{"compound": "cubic GeTe(111)/CaAgP(10-10)", "method": "r2SCAN+rVV10 with HSE06 band edges", "valence band offset ΔEv (positive if lower in CaAgP) [eV]": -0.07, "conduction band offset ΔEc (positive if lower in CaAgP) [eV]": 0.07}
{"compound": "GaP0.756Sb0.244", "space_group": "F-43m, cubic", "system": "random solid solution", "method": "HSE06 hybrid DFT", "theoretical energy gap [eV]": 1.8}
{"compound": "Bi2 S1 Sr4", "space_group": "Cmce, orthorhombic", "method": "r2SCAN with spin–orbit coupling", "remark": "The undoped crystal's own electrons and holes change the coefficient by 10 μV/K or more up to 10¹⁸ per cm³ at 900 K, and the second set's often at heavier doping and lower temperature too. Those values hang on the gap, and on giving electrons and holes the same relaxation time. r2SCAN usually makes a gap too narrow. HSE06 gives these bands a gap of 0.62 eV", "thermoelectric power of the undoped crystal at 600 K [uV/K]": -355, "thermoelectric power of the undoped crystal at 900 K [uV/K]": -260}
{"compound": "Al1 Ga2 N1 Sb2", "space_group": "I-4m2, tetragonal", "method": "GGA-PBEsol", "mass per unit volume [g/cm3]": 5.920, "average distance from each atom to its closest neighbor [angstrom]": 2.340, "a-axis length [angstrom]": 5.487, "c-axis lattice parameter [angstrom]": 7.900, "average distance from the N site to its 6 nearest neighbors [angstrom]": 2.574}
{"compound": "Rh3Te4", "space_group": "Fd-3m", "method": "r2SCAN meta-GGA", "volume per atom [Å³/atom]": 24}
{"compound": "Mo1 Pd1 Zr2", "space_group": "P4/mmm, tetragonal", "method": "r2SCAN meta-GGA", "reflectance at a wavelength of 450 nm [%]": 59, "reflectance at a wavelength of 550 nm [%]": 59, "reflectance at a wavelength of 633 nm [%]": 56, "reflectance at a wavelength of 650 nm [%]": 57}
{"compound": "Ir1 Mg2 Zr1", "space_group": "F-43m, cubic", "method": "r2SCAN meta-GGA", "bulk modulus K [GPa]": 117}
{"compound": "Cu3 S2 Se2 V1", "space_group": "Cmm2, orthorhombic", "method": "r2SCAN meta-GGA", "RMS atomic displacement (Cu, a axis, 298 K) [angstrom]": 0.112, "rms displacement of Cu along the b axis at 298 K [angstrom]": 0.115, "root-mean-square displacement of copper along the c axis at 298 K [angstrom]": 0.114, "RMS atomic displacement (V, a axis, 298 K) [angstrom]": 0.079, "rms displacement of V along the b axis at 298 K [angstrom]": 0.080, "root-mean-square displacement of vanadium along the c axis at 298 K [angstrom]": 0.080}
{"compound": "S3 Se1 Sn2", "space_group": "P-1, triclinic", "method": "r2SCAN+rVV10 and r2SCAN", "Fröhlich coupling constant α for holes": 1.78, "stabilisation energy of the hole polaron [meV]": 61, "m* (hole polaron) [mₑ]": 2.4, "mean longitudinal optical phonon energy [meV]": 34}
{"compound": "HfN(100)/Sr4As2O(001) junction", "method": "r2SCAN+rVV10", "remark": "this method failed a lab check: work of separation", "separation work [J/m2]": 0.83}
{"compound": "Mo3 Nb2", "space_group": "P4/mmm, tetragonal", "system": "(110) surface plane, 9.0 Å thick layer", "method": "HSE06 hybrid DFT", "density of electronic states g(E) within roughly 0.2 eV on either side of the Fermi level [states/eV per atom]": 0.569}
{"compound": "Ca4Mn2O7", "space_group": "Cmce", "method": "r2SCAN+U", "energy above the ground-state hull [meV per atom]": 28, "mass per unit volume [g/cm3]": 3.92}
{"compound": "Ge1 Hf1 Pt1", "space_group": "Pnma, orthorhombic", "system": "nonmagnetic calculation", "method": "r2SCAN meta-GGA", "mass per unit volume [g/cm3]": 14.71, "cohesive energy (E_coh) [eV/atom]": 6.27, "total DOS at the Fermi energy [per eV per atom]": 0.05}
{"compound": "Cs5AuBi2", "space_group": "R-3m", "method": "r2SCAN+rVV10", "energy above the ground-state hull [meV per atom]": 0.0, "cohesive energy (E_coh) [eV/atom]": 2.16, "mass per unit volume [g/cm3]": 5.77, "formation energy per atom including spin-orbit coupling [eV/atom]": -0.543}
{"compound": "Ca7 O2 Sn3", "space_group": "Cmmm, orthorhombic", "method": "r2SCAN meta-GGA", "mass per unit volume [g/cm3]": 3.94}
{"compound": "Al2 P1 Sb1", "space_group": "Pmc21, orthorhombic", "system": "+1% biaxial strain parallel to (001)", "method": "r2SCAN meta-GGA", "a-axis length [angstrom]": 4.142, "unit-cell parameter b [angstrom]": 7.187, "c-axis lattice parameter [angstrom]": 6.724, "mass per unit volume [g/cm3]": 3.430, "average distance from each atom to its closest neighbor [angstrom]": 2.466, "shortest Al–neighbor distance in the first coordination shell [angstrom]": 2.391}
{"compound": "Ta4Mn3Co", "space_group": "Pmmm", "method": "r2SCAN meta-GGA", "resistivity–mean free path product along the worst axis [×10⁻¹⁶ Ω m²]": 22.1, "spin polarization P of the electric current [%]": -6}
{"compound": "Li1 P1 Rh1 Y1", "space_group": "F-43m, cubic", "method": "PET-MAD-S 1.6 (machine-learned potential)", "bulk modulus K [GPa]": 123}
{"compound": "CuZn2F8", "space_group": "C2/m", "system": "at 300 K", "method": "r2SCAN meta-GGA", "frequency at 50% cumulative lattice thermal conductivity [cm^-1]": 54, "frequency at 90% cumulative lattice thermal conductivity [cm^-1]": 255}
{"compound": "lithium cuprate (Li2CuO2)", "space_group": "Immm, orthorhombic", "method": "r2SCAN+U", "bulk modulus K [GPa]": 100}
{"compound": "Cu1 Fe3 Pd12", "space_group": "P4/mmm, tetragonal", "method": "r2SCAN with spin–orbit coupling", "magnetocrystalline anisotropy K [MJ/m³]": -0.24, "magnetocrystalline anisotropy (MCA) [meV per magnetic atom]": -0.11, "spin-only saturation magnetization μ₀M_s [T]": 0.72}
{"compound": "CaMn2Si2", "space_group": "I4/mmm", "method": "r2SCAN meta-GGA", "resistivity–mean free path product along the worst axis [×10⁻¹⁶ Ω m²]": 43.5}
{"compound": "Ca3 Sb3 Sr2", "space_group": "P63/mcm, hexagonal", "method": "r2SCAN+rVV10", "average Bader volume per Sr atom [Å3]": 20.3, "average Bader volume per Ca atom [Å3]": 19.3, "average Bader volume per Sb atom [Å3]": 54.8}
{"compound": "Al1 In6 Sb7", "space_group": "R3m, rhombohedral", "system": "uniaxially strained by -1.5% along [1-100]", "method": "GGA-PBEsol", "volume per atom [Å³/atom]": 34}
{"compound": "Ba1 La1 S4 Sc2 Se2 Tl1", "space_group": "Cc, monoclinic", "system": "temperature: 300", "method": "HSE06 hybrid DFT", "largest principal value of the lattice thermal conductivity tensor at 300 K (HSE06, phonon BTE) [W/mK]": 0.78, "direction-averaged LTC in the isotopically pure limit at 300 K (phonon BTE at the HSE06 level) [W/mK]": 0.57, "HSE06-BTE ratio of four-phonon to total scattering for heat-conducting modes at T = 300 K [%]": 14.1, "MFP below which phonons contribute 50% of κ_lat at 300 K (HSE06, BTE) [nm]": 9.6, "κ_lat (a axis, 300 K, HSE06 BTE) [W/mK]": 0.64, "κph,b (300 K, HSE06 BTE) [W/mK]": 0.43}
{"compound": "As4 Ni4 Y3", "space_group": "Immm, orthorhombic", "method": "r2SCAN meta-GGA", "shear modulus of elasticity [GPa]": 64, "Young modulus [GPa]": 164}
{"compound": "CeNiC2", "space_group": "Amm2", "method": "vdW-DF2", "formation energy per atom [eV/atom]": -0.3}
{"compound": "Al1 Ir1 Ni1 Sc1", "space_group": "F-43m, cubic", "method": "r2SCAN meta-GGA", "number of 3p electrons per aluminum atom in filled states": 2.4, "DOS-weighted average of E − EF over occupied Al 3p states [eV]": -3.76}
{"compound": "Cl6 Ge1 Mn2", "space_group": "C2/m, monoclinic", "method": "r2SCAN+U+rVV10", "principal component of the electric field gradient at the manganese site [×10²¹ V/m²]": -1.52, "ηQ(Mn)": 0.19, "Mn quadrupolar coupling constant CQ (absolute value) [MHz]": 12.2, "highest-frequency Mn NQR line [MHz]": 3.62, "principal component of the electric field gradient at the germanium site [×10²¹ V/m²]": -2.19, "ηQ(Ge)": 0.33}
{"compound": "Ag1 Hf1 Rb1 S2 Se1", "space_group": "P21/m, monoclinic", "method": "r2SCAN+rVV10", "mean net atomic charge of Rb from Bader analysis [e]": 0.82, "mean net atomic charge of Ag from Bader analysis [e]": 0.24, "mean net atomic charge of Hf from Bader analysis [e]": 2.19, "mean net atomic charge of Se from Bader analysis [e]": -1.01, "mean net atomic charge of S from Bader analysis [e]": -1.12}
{"compound": "Ce1 F6 Sr1", "space_group": "Fm-3m, cubic", "method": "r2SCAN meta-GGA", "average Bader volume per Sr atom [Å3]": 17.9, "average Bader volume per Ce atom [Å3]": 15.9, "average Bader volume per F atom [Å3]": 18.7}
{"compound": "C4H4CuN3O3", "space_group": "Pnma, orthorhombic", "method": "r2SCAN+rVV10", "elastic stiffness constant C11 [GPa]": 20.6, "elastic stiffness constant C12 [GPa]": 10.2, "elastic stiffness constant C13 [GPa]": 11.6, "elastic stiffness constant C22 [GPa]": 192, "elastic stiffness constant C23 [GPa]": 11.1, "elastic stiffness constant C33 [GPa]": 20.7}